DFT results

With r2SCAN shifted to the HSE06 gap, we obtain for NaBa3Gd3Si6O20 (#40) an onset of direct absorption at 1 per μm of 6.61 eV, a calculated onset above band gap of 0.22 eV, an onset of direct absorption at 10 per μm of 7.76 eV, a direct absorption at 589 nm of 0.00 per μm and an efficiency of an ideal solar cell 0.5 μm thick by direct absorption of 0.0 %. With DFT-r2SCAN, we obtain for La5Mg2 (#12) a plasma frequency of 2.10 eV, a rms Fermi velocity of 2.52 ×10⁵ m/s, a resistivity times mean free path of 30.8 ×10⁻¹⁶ Ω m², a lowest plasma frequency of 1.42 eV, a highest plasma frequency of 2.56 eV and a resistivity times mean free path along best axis of 22.2 ×10⁻¹⁶ Ω m².